At the HSE06 level, K$_2$Hf(BO$_3$)$_2$ in R$\bar{3}$m, #166 shows a total spin moment of 0.00 μB/formula unit.
According to HSE06, K$_2$(H$_3$PO$_4$)(SeO$_4$) in Pc, #7 has a net moment of 0.00 μB/formula unit.
According to r²SCAN, W2N3 in P63/mmc has a net magnetic moment of 0.00 μB per formula unit.
At the HSE06+D3 level, CuSnI$_3$ in R$\bar{3}$, #148 shows a total spin moment of 0.00 μB/formula unit.
According to r²SCAN, Pb$_{16}$FeZr$_{15}$O$_{48}$ in P1, #1 (remark: the magnetic order is undecided) has a total spin moment per formula unit of 4.0 μB.
At the r2SCAN+rVV10 level, La$_3$WO$_6$Cl$_3$ in P6$_3$/m, #176 shows a total magnetic moment per formula unit of 0.00 μ_B.
According to HSEsol, Cs$_4$Sb$_2$Br$_3$Cl$_9$ in R3m, #160 has a net magnetic moment of 1.12 μB per formula unit.
According to r2SCANh, Ba5In3HfTa3O18 in C2/m has a net moment per formula unit of 0.00 μB.
According to HSE06, CoAu$_2$CuSn$_2$ in Immm, #71 (remark: not the ground state) has a total magnetic moment per formula unit of 1.95 μ_B.
At the mBEEF level, MoFe$_2$GaN in P4/mmm, #123 shows a net moment of 3.97 μB/formula unit.
According to PBEsol, MnMo4 in R-3m (remark: not the ground state) has a net magnetic moment of 0.89 μB per formula unit.
According to r²SCAN, Ti6Ni16Si7 in Fm-3m has a total spin moment of 0.00 μB per formula unit.